{"formula": "CdFeI4", "sg": "I-4", "xc": "r2SCAN+U+rVV10", "magnetic moment [μB per formula unit]": 0.00}
{"formula": "Sc4SbTe3", "sg": "P63/mmc", "xc": "r2SCAN+rVV10", "magnetic moment [μB per formula unit]": 0.00}
{"formula": "KGdTe2", "sg": "R-3m", "xc": "r²SCAN", "remark": "other calculations of this phase find no net moment", "magnetic moment [μB per formula unit]": 7.0}
{"formula": "nickel tantalate (NiTa2O6)", "sg": "P-1", "xc": "r²SCAN", "magnetic moment [μB per formula unit]": 2.00}
{"formula": "Al2PSe", "sg": "P-3m1", "xc": "r2SCAN+rVV10", "magnetic moment [μB per formula unit]": 0.00}
{"formula": "Y2SiI", "sg": "R-3m", "xc": "r²SCAN", "magnetic moment [μB per formula unit]": 0.00}
{"formula": "delafossite TmAgO2", "xc": "HSE06", "remark": "4f moments left out", "magnetic moment [μB per formula unit]": 0.00}
{"formula": "CoTl2", "sg": "Fddd", "xc": "r²SCAN", "remark": "another spin order may be lower", "magnetic moment [μB per formula unit]": 1.64}
{"formula": "Li4CoMn2N3", "sg": "C2", "xc": "r2SCAN+rVV10", "magnetic moment [μB per formula unit]": 0.00}
{"formula": "Rb2Si10O21", "sg": "P-1", "xc": "r2SCAN+rVV10", "magnetic moment [μB per formula unit]": 0.00}
{"formula": "Gd3Al2Sb3P6", "sg": "I-43m", "xc": "PBE+U", "remark": "another spin order may be lower", "magnetic moment [μB per formula unit]": 22.69}
{"formula": "Na2InNbO2", "sg": "P-6m2", "xc": "r²SCAN", "magnetic moment [μB per formula unit]": 0.00}
{"formula": "ErRhSn", "sg": "P-62m", "xc": "r²SCAN", "remark": "4f moments left out", "magnetic moment [μB per formula unit]": 0.00}
{"formula": "Sm2AuAgSb4", "sg": "P-4m2", "xc": "vdW-DF-cx+U", "remark": "not the ground state", "magnetic moment [μB per formula unit]": 11.04}
{"formula": "Mo3Cr3C", "sg": "Fd-3m", "xc": "GGA-PBEsol", "magnetic moment [μB per formula unit]": 0.00}
{"formula": "Sc4Zr3O12", "sg": "R-3", "xc": "r²SCAN", "magnetic moment [μB per formula unit]": 0.00}